r2SCAN with HSE06 band edges run on crystalline Tc3Mo/Al2O3 stack, with 7 O/nm² at the interface (remark: a learned potential made the glass; doubtful) finished: hole Schottky barrier = 3.332 eV
r²SCAN run on PuNp4S5 in I4/m finished: atomic volume = 22.6 Å^3/atom
CHGNet 0.3.0 (machine-learned potential) run on A15 V3Sn in Pm-3n, -1% biaxial strain in the (111) plane finished: energy difference ΔE with respect to the unstrained lattice = 1.007 meV per atom, direction-averaged in-plane stress σip (positive for tension) = -1.143 GPa
r2SCAN+rVV10 with HSE06 band edges run on InCdPS in R3m, indium vacancy (remark: further charges may be stable) finished: (2-/3-) thermodynamic transition level above the valence band edge = 1.40 eV, (2-/3-) thermodynamic transition level below the conduction band edge = 0.18 eV
LDA run on ZnPtAgSc in F-43m (remark: without LO-TO splitting) finished: highest-frequency Γ mode without LO–TO splitting = 249 cm-1
r²SCAN run on NaB12CP in Ima2 finished: nearest-neighbour B–C distance = 1.67 Å, first-neighbor distance r(B–B) = 1.71 Å, nearest-neighbour C–P distance = 1.88 Å, nearest-neighbour Na–B distance = 2.58 Å
r²SCAN run on Rh6HfSc5 in Cmmm finished: C44 = 59.7 GPa, C55 = 59.4 GPa, C66 = 38.9 GPa
r2SCAN+U run on rutile FeF2 finished: calculated smallest direct band-gap energy Eg,dir = 3.10 eV
r²SCAN run on BeAgPO4 in I-4 finished: Ag 4d orbital occupancy per atom = 9.9, occupied Ag 4d band centre relative to the VBM = -1.23 eV, P 3p orbital occupancy per atom = 1.1, occupied P 3p band centre relative to the VBM = -6.42 eV, O 2p orbital occupancy per atom = 5.0, occupied O 2p band centre relative to the VBM = -3.98 eV
r2SCAN+U run on FeLiP2O7 in P21, at 600 K finished: κL along a in a single 100 nm grain = 2.0 W/m·K, κL ∥ b (within one 100 nm grain) = 1.7 W/m·K, lattice thermal conductivity along the c axis within a single 100 nm grain = 1.9 W/m·K
r2SCAN+rVV10 shifted to the HSE06 gap run on K10O3I4 in I4/mmm finished: calculated excess of the optical onset over the energy gap = 0.14 eV, direct absorption edge (α = 10 μm⁻¹) = 4.91 eV, coefficient of direct absorption for 589 nm light = 0.00 per μm, theoretical maximum power conversion efficiency of a 0.5 μm thick solar cell from direct absorption = 10.4 %
HSE06 run on BeCu2SiS4 in I-42m, aluminum on the beryllium site finished: (1+/1-) thermodynamic transition level above the valence band edge = 2.20 eV, (1+/1-) thermodynamic transition level below the conduction band edge = 0.51 eV
r²SCAN run on AgPd9Hf2 in P4/mmm finished: DOS(EF) = 0.39 per eV per atom
r²SCAN run on Ba3Pt3Ga8 in Immm finished: barium 5d density of states at the Fermi energy per eV per barium atom = 0.26, platinum 5d density of states at the Fermi energy per eV per platinum atom = 0.14, gallium 4s density of states at the Fermi energy per eV per gallium atom = 0.041, gallium 4p density of states at the Fermi energy per eV per gallium atom = 0.23
r2SCAN + SOC run on γ-GeSe in P63mc, hole carriers (remark: The undoped crystal's own electrons and holes change the coefficient by 10 μV/K or more up to 10¹⁹ per cm³ at 300 K, up to 10²⁰ at 600 K and up to 10²⁰ at 900 K, and the second set's often at heavier doping and lower temperature too. Those values, of which some even have their sign reversed, hang on the gap, and on giving electrons and holes the same relaxation time. r2SCAN usually makes a gap too narrow. HSE06 gives these bands a gap of 0.21 eV) finished: largest ratio of power factor to scattering time at 600 K with a thermopower of at least 100 μV/K in magnitude = 10 ×10¹⁰ W/(m K² s), largest ratio of power factor to scattering time at 900 K with a thermopower of at least 100 μV/K in magnitude = 15 ×10¹⁰ W/(m K² s)
r²SCAN run on RhSm3 in Pnma finished: C44 = 1.4 GPa, C55 = 24.6 GPa, C66 = 25.6 GPa